Crystal; Symmetry; System; Theory; Result
LaMgB3O7; Cmme; at 300 K; r2SCAN; "frequency below which phonons contribute 50% of κ_L 100 cm^-1; frequency below which phonons contribute 90% of κ_L 480 cm^-1"
ZnHfN2; #156; at 600 K; r2SCAN; "frequency below which phonons contribute 50% of κ_L 72 cm^-1; frequency below which phonons contribute 90% of κ_L 183 cm^-1"
CdI2-type SiS2; P-3m1; at 600 K; r²SCAN+rVV10; "frequency below which phonons contribute 50% of κ_L 131 cm^-1; frequency below which phonons contribute 90% of κ_L 290 cm^-1"
β-ZrNI; -; at 600 K; r²SCAN+rVV10; "frequency below which phonons contribute 50% of κ_L 59 cm^-1; frequency below which phonons contribute 90% of κ_L 145 cm^-1"
AgMnPdO4; #74; at 300 K; r²SCAN+U; "frequency below which phonons contribute 50% of κ_L 59 cm^-1; frequency below which phonons contribute 90% of κ_L 280 cm^-1"
ScV2O6; Cm; at 300 K; r²SCAN+U; "frequency below which phonons contribute 50% of κ_L 81 cm^-1; frequency below which phonons contribute 90% of κ_L 439 cm^-1"
Ca2PdO4; Pbam; at 600 K; r2SCAN; "frequency below which phonons contribute 50% of κ_L 100 cm^-1; frequency below which phonons contribute 90% of κ_L 303 cm^-1"
InCrSe3; #62; at 300 K; r²SCAN+rVV10; "frequency below which phonons contribute 50% of κ_L 32 cm^-1; frequency below which phonons contribute 90% of κ_L 80 cm^-1"
Ba2MnGe2O7; #113; at 300 K; r²SCAN+U; "frequency below which phonons contribute 50% of κ_L 37 cm^-1; frequency below which phonons contribute 90% of κ_L 201 cm^-1"
Co2(OH)3Cl; C2/m; at 300 K; r²SCAN+U; "frequency below which phonons contribute 50% of κ_L 61 cm^-1; frequency below which phonons contribute 90% of κ_L 140 cm^-1"
AgPdInO4; Imma; at 300 K; r2SCAN; "frequency below which phonons contribute 50% of κ_L 57 cm^-1; frequency below which phonons contribute 90% of κ_L 293 cm^-1"
Ca5FeO6; #12; at 300 K; r²SCAN+U; "frequency below which phonons contribute 50% of κ_L 71 cm^-1; frequency below which phonons contribute 90% of κ_L 274 cm^-1"
Ti3O5; #12; at 300 K; r²SCAN+U; "frequency below which phonons contribute 50% of κ_L 91 cm^-1; frequency below which phonons contribute 90% of κ_L 297 cm^-1"
triclinic Mg2B2O5; -; at 300 K; r2SCAN; "frequency below which phonons contribute 50% of κ_L 105 cm^-1; frequency below which phonons contribute 90% of κ_L 256 cm^-1"
α-Al2O3; R-3c; at 600 K; r2SCAN; "frequency below which phonons contribute 50% of κ_L 187 cm^-1; frequency below which phonons contribute 90% of κ_L 468 cm^-1"
Ca2MnTaO6; #11; at 300 K; r²SCAN+U; "frequency below which phonons contribute 50% of κ_L 75 cm^-1; frequency below which phonons contribute 90% of κ_L 286 cm^-1"
MgAlON; #29; at 300 K; r2SCAN; "frequency below which phonons contribute 50% of κ_L 136 cm^-1; frequency below which phonons contribute 90% of κ_L 344 cm^-1"
HfVSi2O7; C2; at 300 K; r²SCAN+U; "frequency below which phonons contribute 50% of κ_L 62 cm^-1; frequency below which phonons contribute 90% of κ_L 178 cm^-1"
c-Zr3N4; I-43d; at 600 K; r2SCAN; frequency below which phonons contribute 90% of κ_L 366 cm^-1
Ag2CuTaTe4; #111; at 600 K; r²SCAN+rVV10; "frequency below which phonons contribute 50% of κ_L 18 cm^-1; frequency below which phonons contribute 90% of κ_L 41 cm^-1"
ZnSeO3; Pbca; at 600 K; r2SCAN; "frequency below which phonons contribute 50% of κ_L 42 cm^-1; frequency below which phonons contribute 90% of κ_L 121 cm^-1"
TaRhGe; #216; at 300 K; r2SCAN; "frequency below which phonons contribute 50% of κ_L 75 cm^-1; frequency below which phonons contribute 90% of κ_L 156 cm^-1"
AgAlSe2; #84; at 300 K; r²SCAN+rVV10; "frequency below which phonons contribute 50% of κ_L 66 cm^-1; frequency below which phonons contribute 90% of κ_L 149 cm^-1"
phi-Mn3Al10; -; at 600 K; r2SCAN; "frequency below which phonons contribute 50% of κ_L 88 cm^-1; frequency below which phonons contribute 90% of κ_L 200 cm^-1"